Simulation summary

(101)-oriented TbCoSi₃ surface (space group I4mm, no. 107), ISPIN = 1 by r2SCAN meta-GGA => surface energy 1.5 J/m²
SrNi2GeAs (space group I4mm), (105) surface, no spin by r2SCAN meta-GGA => surface energy 0.9 J/m²
(211)-oriented Bi₃Ga₅O₁₂ surface (space group Ia3̄d, no. 230) by r2SCAN meta-GGA => surface energy 1.1 J/m²
(001)-oriented Sr₄Ti₃GeO₁₂ surface (space group P4/m, no. 83) by r2SCAN meta-GGA => surface energy 1.2 J/m²
BiSc4Se3 (space group P4/nmm), (001) surface by rev-vdW-DF2 => surface energy 0.4 J/m²
KLiO (space group Cmce), (001) surface, 12.8 Å film by DFT (PBEsol) => surface energy 0.9 J/m²
NiTa2O6 (space group P42/mnm), (111) surface by r2SCAN meta-GGA => surface energy 1.4 J/m²
(100)-oriented ε1-Cu₃Ge surface (space group Pmmn, no. 59), Cu₃Ge termination above Cu₃Ge by r2SCAN meta-GGA => surface energy 1.1 J/m²